First-principles data

WS2, doped with 10^15.3 cm⁻³ Nb, grown at 675 °C with anion share 0.6 and 10^−0.5 bar of hydrogen, annealed at 650 °C was studied in VASP (PBEsol) (remark: hydrogen from H2 or its compound with the anion, whichever gives it the lower chemical potential; an upper limit), where its log10 of the compensating charge per cm³ equals 12.
GaAs, doped with 10^18.5 cm⁻³ Be, grown at 600 °C with anion share 0.5 was studied in our DFT code (r2SCAN) (remark: an upper limit), where its log10 of the compensating charge per cm³ equals 12.
MoS2 with 15% WS2, doped with 10^17.95 cm⁻³ P, grown at 650 °C with anion share 0.67 was studied in HSE06 defect energies in mass action (remark: an upper limit), where its log10 of the compensating charge per cm³ equals 12.
Within VASP (PBEsol with hybrid band edges), Ge_(1−x)Si_x (x = 15%) doped with 10^19.8 cm⁻³ Ga and grown at 575 °C (remark: an upper limit) is found to have a log10 of the compensating charge per cm³ of 12.